DFT results

Calculations on hexagonal HoAuSn [P6_3mc] with DFT (r2SCAN) yield a plasma frequency of 1.69 eV, a root-mean-square Fermi velocity of 4.62 ×10⁵ m/s, a ρ0 × λ of 102 ×10⁻¹⁶ Ω m², a min. plasma freq. of 1.11 eV, a maximum Drude plasma frequency of 1.92 eV and a ρλ along the most favorable axis of 84.8 ×10⁻¹⁶ Ω m².

Calculations on Zn6Ga5 [C2/m] with DFT (r2SCAN) yield a plasma frequency of 7.18 eV, a root-mean-square Fermi velocity of 10.6 ×10⁵ m/s, a ρ0 × λ of 10.9 ×10⁻¹⁶ Ω m², a min. plasma freq. of 6.25 eV, a maximum Drude plasma frequency of 8.36 eV and a ρλ along the most favorable axis of 8.61 ×10⁻¹⁶ Ω m².

With DFT (r2SCAN), we obtain for monoclinic ScHf2NbC4 [P2/m] a plasma frequency of 3.36 eV, a root-mean-square Fermi velocity of 6.15 ×10⁵ m/s, a ρ0 × λ of 27.8 ×10⁻¹⁶ Ω m², a min. plasma freq. of 3.27 eV, a maximum Drude plasma frequency of 3.50 eV and a ρλ along the most favorable axis of 25.2 ×10⁻¹⁶ Ω m².

Calculations on tetragonal La2NiRh4Sn3 [P-4m2] with DFT (r2SCAN) yield a plasma frequency of 2.80 eV, a root-mean-square Fermi velocity of 3.18 ×10⁵ m/s, a ρ0 × λ of 21.8 ×10⁻¹⁶ Ω m², a min. plasma freq. of 1.89 eV, a maximum Drude plasma frequency of 3.16 eV and a ρλ along the most favorable axis of 17.5 ×10⁻¹⁶ Ω m².

Calculations on tetragonal InSb2Te [P4/mmm] with r2SCAN+rVV10 yield a plasma frequency of 7.96 eV, a root-mean-square Fermi velocity of 13.3 ×10⁵ m/s, a ρ0 × λ of 10.7 ×10⁻¹⁶ Ω m², a min. plasma freq. of 7.67 eV, a maximum Drude plasma frequency of 8.50 eV and a ρλ along the most favorable axis of 9.61 ×10⁻¹⁶ Ω m².

Calculations on Cu2MgSnSe4 [P-42m] with DFT (r2SCAN) yield a plasma frequency of 0.50 eV, a root-mean-square Fermi velocity of 2.49 ×10⁵ m/s, a ρ0 × λ of 599 ×10⁻¹⁶ Ω m², a min. plasma freq. of 0.47 eV, a maximum Drude plasma frequency of 0.52 eV and a ρλ along the most favorable axis of 583 ×10⁻¹⁶ Ω m².

Calculations on cubic La12Co6Ag [Im-3] with DFT (r2SCAN) yield a plasma frequency of 1.95 eV, a root-mean-square Fermi velocity of 2.10 ×10⁵ m/s, a ρ0 × λ of 30.3 ×10⁻¹⁶ Ω m² and a charge-current spin polarization Pj of 2 %.

Calculations on Rh5IrIn6 [P2/m] with DFT (r2SCAN) yield a plasma frequency of 4.89 eV, a root-mean-square Fermi velocity of 6.96 ×10⁵ m/s, a ρ0 × λ of 15.5 ×10⁻¹⁶ Ω m², a min. plasma freq. of 4.11 eV, a maximum Drude plasma frequency of 5.98 eV and a ρλ along the most favorable axis of 9.58 ×10⁻¹⁶ Ω m².

With DFT (r2SCAN), we obtain for cubic Zr4CN3 [Pm-3m] a plasma frequency of 7.11 eV, a root-mean-square Fermi velocity of 9.08 ×10⁵ m/s and a ρ0 × λ of 9.06 ×10⁻¹⁶ Ω m².

Calculations on Sr2In7Sn [P-4m2] with DFT (r2SCAN) yield a plasma frequency of 4.67 eV, a root-mean-square Fermi velocity of 9.47 ×10⁵ m/s, a ρ0 × λ of 23.1 ×10⁻¹⁶ Ω m², a min. plasma freq. of 1.83 eV, a maximum Drude plasma frequency of 5.57 eV and a ρλ along the most favorable axis of 16.6 ×10⁻¹⁶ Ω m².

With DFT (r2SCAN), we obtain for orthorhombic Fe5Pt6Cu [Cmmm] a plasma frequency of 5.48 eV, a root-mean-square Fermi velocity of 5.96 ×10⁵ m/s, a ρ0 × λ of 13.1 ×10⁻¹⁶ Ω m², a min. plasma freq. of 5.34 eV, a maximum Drude plasma frequency of 5.67 eV and a ρλ along the most favorable axis of 11.7 ×10⁻¹⁶ Ω m².

Calculations on orthorhombic PdCuAu [Cmcm] with DFT (r2SCAN) yield a plasma frequency of 6.49 eV, a root-mean-square Fermi velocity of 8.94 ×10⁵ m/s, a ρ0 × λ of 10.6 ×10⁻¹⁶ Ω m², a min. plasma freq. of 6.11 eV, a maximum Drude plasma frequency of 6.90 eV and a ρλ along the most favorable axis of 8.67 ×10⁻¹⁶ Ω m².

With DFT (r2SCAN), we obtain for rhombohedral ZrMo2Fe9 [R-3m] a plasma frequency of 2.64 eV, a root-mean-square Fermi velocity of 2.63 ×10⁵ m/s, a ρ0 × λ of 19.8 ×10⁻¹⁶ Ω m², a min. plasma freq. of 2.46 eV, a maximum Drude plasma frequency of 2.72 eV and a ρλ along the most favorable axis of 18.2 ×10⁻¹⁶ Ω m².

With DFT (r2SCAN), we obtain for tetragonal Co3Ni12Ir [P4/mmm] a plasma frequency of 5.04 eV, a root-mean-square Fermi velocity of 3.14 ×10⁵ m/s, a ρ0 × λ of 8.34 ×10⁻¹⁶ Ω m², a min. plasma freq. of 4.79 eV, a maximum Drude plasma frequency of 5.17 eV and a ρλ along the most favorable axis of 7.98 ×10⁻¹⁶ Ω m².

Calculations on triclinic Mo9Ni7P6 [P-1] with DFT (r2SCAN) yield a plasma frequency of 1.87 eV, a root-mean-square Fermi velocity of 1.61 ×10⁵ m/s, a ρ0 × λ of 24.6 ×10⁻¹⁶ Ω m², a min. plasma freq. of 1.70 eV, a maximum Drude plasma frequency of 2.10 eV and a ρλ along the most favorable axis of 20.4 ×10⁻¹⁶ Ω m².

Calculations on MgZr3Ir4 [R-3m] with DFT (r2SCAN) yield a plasma frequency of 4.75 eV, a root-mean-square Fermi velocity of 4.38 ×10⁵ m/s, a ρ0 × λ of 10.7 ×10⁻¹⁶ Ω m², a min. plasma freq. of 4.50 eV, a maximum Drude plasma frequency of 4.87 eV and a ρλ along the most favorable axis of 10.3 ×10⁻¹⁶ Ω m².

Calculations on trigonal BaPt2O6 [P-31m] with DFT (r2SCAN) yield a plasma frequency of 0.50 eV, a root-mean-square Fermi velocity of 1.72 ×10⁵ m/s, a ρ0 × λ of 380 ×10⁻¹⁶ Ω m², a min. plasma freq. of 0.03 eV, a maximum Drude plasma frequency of 0.61 eV and a ρλ along the most favorable axis of 254 ×10⁻¹⁶ Ω m².

Calculations on hexagonal Cu2Sn3 [P6_3/mmc] with DFT (r2SCAN) yield a plasma frequency of 6.71 eV, a root-mean-square Fermi velocity of 9.61 ×10⁵ m/s, a ρ0 × λ of 11.0 ×10⁻¹⁶ Ω m², a min. plasma freq. of 6.69 eV, a maximum Drude plasma frequency of 6.75 eV and a ρλ along the most favorable axis of 10.9 ×10⁻¹⁶ Ω m².

Calculations on CaIr3B2 [P6/mmm] with DFT (r2SCAN) yield a plasma frequency of 4.17 eV, a root-mean-square Fermi velocity of 7.30 ×10⁵ m/s, a ρ0 × λ of 21.3 ×10⁻¹⁶ Ω m², a min. plasma freq. of 4.16 eV, a maximum Drude plasma frequency of 4.17 eV and a ρλ along the most favorable axis of 20.2 ×10⁻¹⁶ Ω m².

Calculations on orthorhombic La2AuTe [Cmcm] with r2SCAN+rVV10 yield a plasma frequency of 2.67 eV, a root-mean-square Fermi velocity of 3.32 ×10⁵ m/s, a ρ0 × λ of 24.3 ×10⁻¹⁶ Ω m², a min. plasma freq. of 2.02 eV, a maximum Drude plasma frequency of 2.97 eV and a ρλ along the most favorable axis of 20.1 ×10⁻¹⁶ Ω m².

Calculations on cubic Ti3CuC [Pm-3m] with DFT (r2SCAN) yield a plasma frequency of 2.87 eV, a root-mean-square Fermi velocity of 3.18 ×10⁵ m/s and a ρ0 × λ of 20.0 ×10⁻¹⁶ Ω m².

Calculations on Y3NiGa2Al3 [P-62m] with DFT (r2SCAN) yield a plasma frequency of 2.62 eV, a root-mean-square Fermi velocity of 4.33 ×10⁵ m/s, a ρ0 × λ of 32.8 ×10⁻¹⁶ Ω m², a min. plasma freq. of 2.32 eV, a maximum Drude plasma frequency of 2.76 eV and a ρλ along the most favorable axis of 31.8 ×10⁻¹⁶ Ω m².

With DFT (r2SCAN), we obtain for orthorhombic Ti3IrO [Cmcm] a plasma frequency of 3.22 eV, a root-mean-square Fermi velocity of 2.83 ×10⁵ m/s, a ρ0 × λ of 14.4 ×10⁻¹⁶ Ω m², a min. plasma freq. of 2.82 eV, a maximum Drude plasma frequency of 3.59 eV and a ρλ along the most favorable axis of 12.4 ×10⁻¹⁶ Ω m².

Calculations on tetragonal WFe5Al2 [I4/mmm] with DFT (r2SCAN) yield a plasma frequency of 2.12 eV, a root-mean-square Fermi velocity of 1.83 ×10⁵ m/s, a ρ0 × λ of 22.2 ×10⁻¹⁶ Ω m², a min. plasma freq. of 1.95 eV, a maximum Drude plasma frequency of 2.20 eV and a ρλ along the most favorable axis of 21.0 ×10⁻¹⁶ Ω m².